Calculated properties

At the DFT-HSE06 level, magnesium zinc cadmium sulfide (Mg4Zn3CdS8) [No. 1] shows a Zn–neighbour distance averaged over the 4 closest atoms of 2.374 Å. At the DFT-r2SCAN level, ZnCdSb2P2 [P1] shows a Zn–neighbour distance averaged over the 4 closest atoms of 2.623 Å.